First-principles data

Within DFT (r2SCAN), monoclinic Cu2Ni3Se8 (No. 12) is found to have a volume of the conventional unit cell (26 atoms) of 482.0 Å³ and a volume per atom of 18.54 Å³.
monoclinic Hg2Sb3I (No. 15) was studied in r²SCAN+rVV10, where its cell volume (Z = 4) equals 780.2 Å³ and its volume per atom equals 32.51 Å³.
Within DFT (PBEsol), monoclinic Hf2Sn2S7Se (No. 8) is found to have a unit cell volume of 555.4 Å³, a number of formula units Z of 2 and a volume per atom of 23.14 Å³.
orthorhombic GaAl5As6 (No. 25) was studied in DFT (PBE), where its unit cell volume equals 283.0 Å³ and its number of formula units Z equals 1.
triclinic ordered CuHgInTe0.5S2.5 (No. 1) was studied in PET-OMAD-S (machine-learned potential), where its cell volume equals 283.2 Å³ and its number of atoms in the cell equals 12.
RbI (I4/mcm) was studied in DFT (PBE), where its volume of the unit cell equals 1164 Å³ and its number of formula units Z equals 8.
Within DFT (r2SCAN), Ba2PdAu6Si (R-3m) is found to have a unit cell volume (hexagonal axes, 30 atoms) of 722.8 Å³.
Within DFT (r2SCAN), orthorhombic W15Ru48Ir (No. 42) is found to have a unit cell volume (256 atoms) of 3589 Å³.
Within DFT (PBEsol), rock salt barium oxide (No. 225) is found to have a unit cell volume (Z = 4) of 167.4 Å³.
monoclinic La2Co2PbGe3Si2 (No. 5) was studied in MACE-MPA-0 (machine-learned potential), where its unit-cell volume (20 atoms) equals 389.8 Å³.
Within DFT (PBEsol), tetragonal Ba3Ni2O6 (No. 139) is found to have a volume of the unit cell (Z = 2) of 320.8 Å³.
Within DFT (r2SCAN), La4Pd2Au5 (P2/m) is found to have a cell volume (Z = 1) of 271.1 Å³.
Within MACE-MPA-0 (machine-learned potential), θ-Al2Cu is found to have a cell volume (Z = 4) of 179.0 Å³.
Within hybrid DFT (HSE06), orthorhombic GaAl3P3N (No. 38) is found to have a unit cell volume (16 atoms) of 284.5 Å³.
zinc blende aluminum arsenide was studied in DFT (r2SCAN), where its volume of the unit cell (Z = 4) equals 182.9 Å³ and its volume per atom equals 22.86 Å³.
tetragonal NaPtAgGe2 (No. 119) was studied in hybrid DFT (HSE06), where its unit-cell volume (10 atoms) equals 196.4 Å³.